Th2N2Te (space group I4/mmm) by DFT-r2SCAN => phonon-renormalized hole mass (Fröhlich polaron) 0.653 m_0, dimensionless Fröhlich parameter α (holes) 1.38, Fröhlich polaron binding energy for holes 53.1 meV, ⟨ħω_LO⟩ 38 meV, high-frequency relative permittivity used in polaron modelling 8.48, static relative permittivity εs entering the polaron model 31.9